According to r2SCAN+rVV10, ScAlN2(010) (Pmc21) [wurtzite (10-10)]/KI(100) (Fm-3m) has a work of separation of 0.89 J/m², a shortest distance across of 2.78 Å and an interface dipole of 0.40 eV.
According to r2SCAN+rVV10, CoF2(110) (P42/mnm)/SrZnO2(101) (Pnma) has a work of separation of 1.09 J/m², a shortest distance across of 1.94 Å and an interface dipole of 1.61 eV.
According to r2SCAN+rVV10, P-1 CaGe2O5(10-1) on Pca21 ZrO2(100) has a work of separation of 2.11 J/m², a shortest distance across of 1.86 Å and an interface dipole of -1.86 eV.
At the r2SCAN+rVV10 level, F-43m GaN(110) on F-43m GaAs(110) shows a work of separation of 1.39 J/m², a shortest distance across of 1.94 Å and an interface dipole of -0.24 eV.